Calculated properties

According to DFT-LDA, cubic SrCl2 has a cell volume (Z = 4) of 313.7 Å³.
According to r²SCAN, the Nb-Mo compound Nb4Mo in I4/m has a cell volume (Z = 2) of 174.7 Å³.
According to optB88-vdW, molybdenum nitride (Mo6N) in P-31m has a cell volume (Z = 1) of 101.4 Å³.
According to PET-OMat-S (machine-learned potential), TiSi2C3 in P3m1 has a cell volume (Z = 2) of 137.2 Å³.
At the r²SCAN level, GeSnC in P3m1 shows a cell volume of 125.9 Å³ and a number of atoms in the cell of 6.
According to HISS, sodium silver thallium bromide (Na2AgTlBr6) in R3 has a cell volume (hexagonal axes) of 889.6 Å³ and a number of formula units Z of 3.
According to PBE+U, Co4MnSbO8 in C2/m has a cell volume of 321.4 Å³ and a number of formula units Z of 2.
According to r²SCAN, ordered Zr0.2Ti0.8N in R-3m has a cell volume (hexagonal axes, 30 atoms) of 299.7 Å³.